According to HISS, orthorhombic Zr2NbRh2 (space group Immm, #71) has a conventional cell volume (Z = 2) of 186.4 Å³.
According to r²SCAN, cubic PaRuSb (space group F-43m, #216) has a unit-cell volume of 280.2 Å³ and a number of atoms in the cell of 12.
According to PBEsol, SrLaCuO4 (space group Cmmm) has a cell volume of 361.7 Å³ and a number of formula units Z of 4.
According to r²SCAN, Ti4InSiC2 (space group P-6m2) has a volume of the unit cell (8 atoms) of 111.5 Å³ and a volume per atom of 13.93 Å³.